{"formula": "vanadium dioxide", "sg": "Pmc2_1, orthorhombic", "xc": "DFT (PBE)", "remark": "not the ground state; doubtful: the cell's symmetry or starting geometry may have kept it from a lower structure", "unit cell volume [Å³]": 132.0, "number of formula units Z": 4}